Mg3Pt4B3 (I-43d) was studied in r²SCAN, where its unscreened Drude plasma energy equals 3.34 eV, its position of the lowest plasmon resonance equals 21.15 eV, its solar absorptance of an opaque sample equals 49 %, its VLT (10 nm film) equals 19 % and its mean imaginary part of the interband dielectric function from 800 to 2500 nm equals 20. Within r²SCAN, SrSn5 (Immm) is found to have an unscreened Drude plasma energy of 6.04 eV, an unscreened plasma energy (minimum over polarisation directions) of 3.82 eV, a position of the lowest plasmon resonance of 12.84 eV, a plasmonic quality factor −ε_1/ε_2 at 633 nm of 0.96, a solar absorptance of an opaque sample of 25 % and a VLT (10 nm film) of 21 %.